At the r2SCAN+SOC level, orthorhombic Ba$_{2}$Cd$_{2}$In (Immm) shows a cell volume V (10 atoms) of 347.2 Å³. According to PET-OMat-S (machine-learned potential), MgPbSe2 (P4/mmm) has a cell volume V of 104.6 Å³, a number of formula units Z of 1 and a volume per atom of 26.16 Å³. According to r2SCAN+rVV10, TlCl4 (C2/m) has a cell volume V of 644.6 Å³ and a number of formula units Z of 4. According to r2SCAN+SOC, monoclinic Cl$_{5}$FKPdRb$_{2}$ (Cm) has a cell volume V of 547.2 Å³ and a number of atoms in the cell of 20. At the r2SCAN+rVV10 level, tetragonal GeLi$_{2}$Pt$_{4}$Si (P4/mmm) shows a cell volume V of 106.4 Å³ and a number of formula units Z of 1. At the DFT-PBEsol level, InCu3O2 (R-3m) shows a cell volume V (hexagonal axes) of 277.0 Å³ and a number of formula units Z of 3. According to DFT-r2SCAN, B1 indium mononitride has a cell volume V (8 atoms) of 100.9 Å³. According to r2SCAN+rVV10, YCu2Si2 (I4/mmm) has a cell volume V of 154.5 Å³ and a number of atoms in the cell of 10. According to SevenNet-l3i5 (machine-learned potential), trigonal BaCuIO$_{6}$ (P312) has a cell volume V of 138.3 Å³ and a number of formula units Z of 1. At the DFT-PBEsol level, hexagonal SrTaTe$_{3}$ (P6$_{3}$/mmc) shows a cell volume V of 300.8 Å³, a number of atoms in the cell of 10 and a volume per atom of 30.08 Å³. At the DFT-r2SCAN level, CoMn (Pm-3m) shows a cell volume V of 22.92 Å³ and a number of formula units Z of 1. According to rVV10, monoclinic AsGaInSb (Cm) has a cell volume V (16 atoms) of 485.0 Å³.